Calculations on ZnCuMgLa (space group F-43m) with DFT-r2SCAN yield a unit cell volume (Z = 4) of 337.6 Å³.

Calculations on nickel disulfide (space group Pnnm) with DFT-r2SCAN yield a unit cell volume (Z = 2) of 93.78 Å³.

With PET-OMAD-S (machine-learned potential), we obtain for InAg (space group R-3m) a unit cell volume (hexagonal axes) of 119.3 Å³ and a number of formula units Z of 3.

Calculations on rock-salt magnesium telluride with DFT-r2SCAN yield a unit cell volume of 210.0 Å³ and a number of atoms in the cell of 8.

Calculations on rock-salt RbCl (space group Fm-3m) with DFT (LDA) yield a unit cell volume (Z = 4) of 259.0 Å³.

Calculations on HfV3In2C2 (space group P3m1) with DFT-r2SCAN yield a unit cell volume of 114.7 Å³ and a number of atoms in the cell of 8.

Calculations on Si7C6Ge (space group R3m) with DFT (LDA) yield a unit cell volume (hexagonal axes) of 486.5 Å³ and a number of formula units Z of 3.

Calculations on NbTa3AsSb3 (space group Cm) with DFT-PBEsol yield a unit cell volume of 315.8 Å³, a number of atoms in the cell of 16 and a volume per atom of 19.74 Å³.